monazite-type LaVO4, vanadium vacancy defect
functional: r2SCAN with HSE06 band edges
trap depth Ec − Et (2+/+): 2.98 eV
donor ionization energy (+/0): 2.83 eV
trap level Et − Ev (0/2-): 2.79 eV
trap depth Ec − Et (0/2-): 2.37 eV

La4Si2O7S3 (I41/amd), La vacancy defect, site 16h at 0 0.01 0.34
functional: r2SCAN with HSE06 band edges
trap depth Ec − Et (2+/+): 3.60 eV
trap level Et − Ev (+/2-): 0.94 eV
trap depth Ec − Et (+/2-): 2.80 eV
trap level Et − Ev (2-/3-): 1.24 eV
trap depth Ec − Et (2-/3-): 2.51 eV

ordered Mg0.5Zn0.5O (R-3m), Cl dopant on an O site
functional: r2SCAN with HSE06 band edges
donor ionization energy (+/0): 0.02 eV

Ba3(BO3)As (P63/mmc), As on O's site
functional: r2SCAN with HSE06 band edges
trap depth Ec − Et (2+/+): 2.26 eV
acceptor ionization energy (0/-): 1.03 eV
trap depth Ec − Et (0/-): 1.26 eV

Mg4TiN4 (P-1), Al dopant on a Mg site, site 2i at 0.25 0.74 0.5
functional: r2SCAN with HSE06 band edges
donor ionization energy (+/0): 0.04 eV

BaMgO2 (Cmcm), Mg vacancy defect
functional: HSE06
trap depth Ec − Et (3+/2+): 4.48 eV
trap level Et − Ev (2+/+): 0.59 eV
trap depth Ec − Et (2+/+): 4.10 eV

CaSc2O4 (Cmcm), O self-interstitial
functional: r2SCAN with HSE06 band edges
trap depth Ec − Et (2+/+): 4.46 eV
trap level Et − Ev (+/0): 0.72 eV
donor ionization energy (+/0): 3.76 eV
trap level Et − Ev (0/2-): 2.90 eV
trap depth Ec − Et (0/2-): 1.58 eV

petedunnite (CaZnSi2O6), Si vacancy defect
functional: HSE06
trap depth Ec − Et (2+/+): 5.98 eV
trap level Et − Ev (+/0): 1.48 eV
donor ionization energy (+/0): 4.69 eV
acceptor ionization energy (0/-): 2.39 eV
trap depth Ec − Et (0/-): 3.78 eV

wolframite InNbO4, antisite In on the Nb sublattice
functional: r2SCAN with HSE06 band edges
remark: further charges may be stable
trap depth Ec − Et (4+/3+): 4.40 eV
trap depth Ec − Et (3+/2+): 4.29 eV

SrYF5 (C2/c), O dopant on a F site, site 4e at 0 0.88 0.25
functional: r2SCAN with HSE06 band edges
trap depth Ec − Et (3+/2+): 8.77 eV
trap level Et − Ev (2+/+): 0.82 eV
trap depth Ec − Et (2+/+): 8.66 eV
trap level Et − Ev (+/0): 1.99 eV
donor ionization energy (+/0): 7.49 eV